Calculated properties

tetragonal Fe5NiGa2 (I4/mmm)
functional: hybrid DFT (HSE06)
net magnetic moment: 1.90 μB per atom

FeSeO4 (Pmn21)
functional: r²SCAN+U
net magnetic moment: 0.00 μB per atom

orthorhombic BiHfCl7 (Pmc2_1)
functional: rev-vdW-DF2
net magnetic moment: 0.00 μB per atom

monoclinic V15WP64 (C2)
functional: DFT (r2SCAN)
net magnetic moment: 0.01 μB per atom

La4InS3 (Pm-3m)
functional: DFT (r2SCAN)
net magnetic moment: 0.00 μB per atom

hexagonal TiFeBe4 (P6_3mc)
functional: DFT (r2SCAN)
net magnetic moment: 0.00 μB per atom

monoclinic Tl2Ni2NpS4 (C2/m)
functional: DFT (r2SCAN)
net magnetic moment: 0.00 μB per atom

triclinic AgMo3O4(PO4)3 (P-1)
functional: r²SCAN+U
net magnetic moment: 0.00 μB per atom